Computed values

Formula & Space group & Theory & DOS(E$_F$) [per eV per atom] \\
\hline
Y$_4$Ni$_{10}$Ga$_{21}$ & C2/m & r2SCAN & 0.28 \\
MgPdPt & Pnma & r2SCAN & 0.35 \\
Ca$_4$PdAg & C2/c & r2SCAN & 0.57 \\
MoZn$_7$ & Fm-3m & r2SCAN & 0.27 \\
La$_3$Au$_3$Si$_2$ & Cmcm & r2SCAN & 0.49 \\
Ba$_5$Au$_3$ & I4/mcm & r2SCAN & 0.66 \\
Mn2CoZnN & P4/mmm & r2SCAN & 0.34 \\
pilsenite (Bi$_4$Te$_3$) & - & r2SCAN+rVV10 & 0.020 \\
W$_2$O$_5$ & P2/m & r2SCAN+U & 0.13 \\
La$_2$BC & C2/m & r2SCAN+rVV10 & 0.70 \\
Sr4In2N & I41/amd & r2SCAN & 0.42 \\
Ti12PtAl3 & P4/mmm & r2SCAN & 1.04 \\
Nb3Pt2N & P4132 & r2SCAN & 0.68 \\
NiPd6Zn2 & P42/mnm & r2SCAN & 0.39 \\
Ba2ScPt7As3 & I-4m2 & r2SCAN & 0.38 \\
Ba$_6$PdAg$_5$ & Cmmm & r2SCAN & 0.82 \\